{"formula": "tetragonal GaAg3Ca2Ge4", "sg": "#115", "xc": "r2SCAN", "field gradient Vzz (Ca) [×10²¹ V/m²]": 1.24, "field gradient's asymmetry (Ca)": 0.37, "quadrupole coupling size (Ca) [MHz]": 1.23, "highest NQR line (Ca) [MHz]": 0.259, "field gradient Vzz (Ga) [×10²¹ V/m²]": -3.17, "field gradient's asymmetry (Ga)": 0.00}
{"formula": "hexagonal Al2NiZr6", "sg": "#189", "xc": "r2SCAN", "field gradient Vzz (Ni) [×10²¹ V/m²]": 9.08, "field gradient's asymmetry (Ni)": 0.00, "quadrupole coupling size (Ni) [MHz]": 35.6, "highest NQR line (Ni) [MHz]": 17.8, "field gradient Vzz (Al) [×10²¹ V/m²]": 3.02, "field gradient's asymmetry (Al)": 0.00}
{"formula": "orthorhombic AgCs2Cl3", "sg": "#62", "xc": "r²SCAN+rVV10", "field gradient Vzz (Ag) [×10²¹ V/m²]": 2.59, "field gradient's asymmetry (Ag)": 0.40}
{"formula": "cubic PtFe4Zr", "sg": "#216", "xc": "r2SCAN", "field gradient Vzz (Zr) [×10²¹ V/m²]": 0.00, "field gradient Vzz (Fe) [×10²¹ V/m²]": -5.93, "field gradient's asymmetry (Fe)": 0.00, "field gradient Vzz (Pt) [×10²¹ V/m²]": 0.00}
{"formula": "tetragonal Ru2CaSb2", "sg": "#139", "xc": "r2SCAN", "field gradient Vzz (Ca) [×10²¹ V/m²]": -1.88, "field gradient's asymmetry (Ca)": 0.00, "quadrupole coupling size (Ca) [MHz]": 1.86, "highest NQR line (Ca) [MHz]": 0.398, "field gradient Vzz (Ru) [×10²¹ V/m²]": 0.25, "field gradient's asymmetry (Ru)": 0.00}
{"formula": "triclinic C18H10F12I2N2", "sg": "#2", "xc": "r²SCAN+rVV10", "field gradient Vzz (N) [×10²¹ V/m²]": -7.87, "field gradient's asymmetry (N)": 0.24, "quadrupole coupling size (N) [MHz]": 3.89, "highest NQR line (N) [MHz]": 3.15, "field gradient Vzz (I) [×10²¹ V/m²]": 130, "field gradient's asymmetry (I)": 0.01}
{"formula": "ScZr4Pt5Sn5", "sg": "R3m", "xc": "r2SCAN", "field gradient Vzz (Sc) [×10²¹ V/m²]": -0.59, "field gradient's asymmetry (Sc)": 0.00, "quadrupole coupling size (Sc) [MHz]": 3.13, "highest NQR line (Sc) [MHz]": 0.670}
{"formula": "orthorhombic AlInCa", "sg": "#62", "xc": "r2SCAN", "field gradient Vzz (Ca) [×10²¹ V/m²]": 0.51, "field gradient's asymmetry (Ca)": 0.38, "quadrupole coupling size (Ca) [MHz]": 0.503, "highest NQR line (Ca) [MHz]": 0.106, "field gradient Vzz (In) [×10²¹ V/m²]": 3.79, "field gradient's asymmetry (In)": 0.34}
{"formula": "Ca4Sb2O", "sg": "P21/m", "xc": "r²SCAN+rVV10", "field gradient Vzz (O) [×10²¹ V/m²]": -0.83, "field gradient's asymmetry (O)": 0.38, "quadrupole coupling size (O) [MHz]": 0.516, "highest NQR line (O) [MHz]": 0.151}
{"formula": "monoclinic ZnCa2Si", "sg": "#11", "xc": "r2SCAN", "field gradient Vzz (Zn) [×10²¹ V/m²]": 12.1, "field gradient's asymmetry (Zn)": 0.13, "quadrupole coupling size (Zn) [MHz]": 35.7, "highest NQR line (Zn) [MHz]": 10.7, "field gradient Vzz (Si) [×10²¹ V/m²]": -0.26, "field gradient's asymmetry (Si)": 0.20}
{"formula": "monoclinic Ga5Y4Ge2", "sg": "#10", "xc": "r2SCAN", "field gradient Vzz (Ge) [×10²¹ V/m²]": -7.25, "field gradient's asymmetry (Ge)": 0.54, "quadrupole coupling size (Ge) [MHz]": 34.4, "highest NQR line (Ge) [MHz]": 5.59}
{"formula": "SrFeBP2O8(OH)2", "sg": "C2/c", "xc": "r²SCAN+U", "field gradient Vzz (Sr) [×10²¹ V/m²]": -1.97, "field gradient's asymmetry (Sr)": 0.80, "quadrupole coupling size (Sr) [MHz]": 14.6, "highest NQR line (Sr) [MHz]": 2.30, "field gradient Vzz (Fe) [×10²¹ V/m²]": 1.53, "field gradient's asymmetry (Fe)": 0.79}
{"formula": "tetragonal Rh4Ca2Sb3As", "sg": "#115", "xc": "r2SCAN", "field gradient Vzz (Ca) [×10²¹ V/m²]": 0.69, "field gradient's asymmetry (Ca)": 0.56, "quadrupole coupling size (Ca) [MHz]": 0.677, "highest NQR line (Ca) [MHz]": 0.140, "field gradient Vzz (As) [×10²¹ V/m²]": -9.81, "field gradient's asymmetry (As)": 0.00}
{"formula": "hexagonal AlGa2Zn3", "sg": "#194", "xc": "r2SCAN", "field gradient Vzz (Ga) [×10²¹ V/m²]": -0.04, "field gradient's asymmetry (Ga)": 0.00, "quadrupole coupling size (Ga) [MHz]": 0.173, "highest NQR line (Ga) [MHz]": 0.087, "field gradient Vzz (Al) [×10²¹ V/m²]": 0.73, "field gradient's asymmetry (Al)": 0.00}
{"formula": "orthorhombic Ga4FeLa", "sg": "#51", "xc": "r2SCAN", "field gradient Vzz (La) [×10²¹ V/m²]": 5.09, "field gradient's asymmetry (La)": 0.68, "quadrupole coupling size (La) [MHz]": 25.4, "highest NQR line (La) [MHz]": 5.16, "field gradient Vzz (Fe) [×10²¹ V/m²]": 2.43, "field gradient's asymmetry (Fe)": 0.40}
{"formula": "Li3Co4O8", "sg": "R-3m", "xc": "r²SCAN+U", "field gradient Vzz (Li) [×10²¹ V/m²]": -0.048, "field gradient's asymmetry (Li)": 0.80, "quadrupole coupling size (Li) [MHz]": 0.046, "highest NQR line (Li) [MHz]": 0.026}